Ir2InPb (P4/mmm) was studied in MS-PBEl, where its unit cell volume equals 70.85 Å³, its number of formula units Z equals 1 and its volume per atom equals 17.71 Å³. the barium ruthenium mercury nitride Ba2RuHgN (P4/mmm) was studied in r2SCAN, where its unit cell volume equals 129.1 Å³ and its number of atoms in the cell equals 5. Within r2SCAN, Mg2SeI2 (Ibam) is found to have a unit cell volume of 648.8 Å³, a number of formula units Z of 4 and a volume per atom of 32.44 Å³. Within r2SCAN, the scandium zirconium silicide ScZr2Si2 (P4/mbm) is found to have a unit cell volume (10 atoms) of 188.0 Å³. Within PET-OMAD-S (machine-learned potential), the indium aluminum nitride InAl5N6 (P31m) is found to have a unit cell volume (Z = 1) of 134.3 Å³. Within SevenNet-l3i5 (machine-learned potential), the lutetium oxide Lu3O (P6322) is found to have a unit cell volume (8 atoms) of 159.1 Å³. Within MACE-MPA-0 (machine-learned potential), BaLi2Al (Cmcm) is found to have a unit cell volume (16 atoms) of 454.4 Å³. Within PBEsol, Hg7S2Se2Te3 (R3m) is found to have a unit cell volume (hexagonal axes, 42 atoms) of 1267 Å³. In4AlAsSb4 (I-4m2) was studied in PBEsol, where its unit cell volume equals 645.0 Å³ and its number of formula units Z equals 2. Nd5Ni2Bi intermetallic (I4/mcm) was studied in r2SCAN, where its unit cell volume (32 atoms) equals 874.6 Å³. Within PBEsol, the strontium lithium silver phosphide Sr2LiAgP2 (Pmm2) is found to have a unit cell volume (Z = 2) of 267.8 Å³ and a volume per atom of 22.32 Å³. Ti6IrPd (I4/mmm) was studied in rVV10, where its unit cell volume equals 261.4 Å³ and its number of atoms in the cell equals 16. MgAuGaSe3 (Cm) was studied in r2SCAN, where its unit cell volume (Z = 2) equals 302.3 Å³ and its volume per atom equals 25.19 Å³. the silver copper aluminum selenide AgCuAl2Se4 (I-42m) was studied in HISS, where its unit cell volume equals 368.7 Å³ and its number of formula units Z equals 2. SnHg2ZnTe4 (P-4m2) was studied in MS-B86bl, where its unit cell volume equals 289.0 Å³ and its number of formula units Z equals 1. the calcium iridium carbide Ca2IrC2 (P-3m1) was studied in r2SCAN, where its unit cell volume (Z = 1) equals 92.25 Å³ and its volume per atom equals 18.45 Å³. BaNaSeF (P4/nmm) was studied in PET-MAD-S 1.6 (machine-learned potential), where its unit cell volume equals 195.0 Å³, its number of atoms in the cell equals 8 and its volume per atom equals 24.37 Å³. Within r2SCAN, the erbium aluminum carbide ErAl3C3 (P63/mmc) is found to have a unit cell volume of 172.5 Å³ and a number of formula units Z of 2. Within PBEsol, HfIn6 (Fm-3m) is found to have a unit cell volume of 685.5 Å³, a number of formula units Z of 4 and a volume per atom of 24.48 Å³. Zr2TiGeO8 (Imm2) was studied in MACE-MPA-0 (machine-learned potential), where its unit cell volume equals 282.2 Å³ and its number of formula units Z equals 2. TiZrCN (P4mm) was studied in optB88-vdW, where its unit cell volume (8 atoms) equals 91.61 Å³. the chromium copper selenide CrCu3Se4 (P-43m) was studied in r2SCAN, where its unit cell volume equals 175.3 Å³ and its number of atoms in the cell equals 8. In2GaAlSb4 (Pmm2) was studied in PBE, where its unit cell volume equals 265.8 Å³ and its number of formula units Z equals 1. Mo3Si5C8 (P3m1) was studied in LDA, where its unit cell volume (Z = 1) equals 175.8 Å³ and its volume per atom equals 10.99 Å³.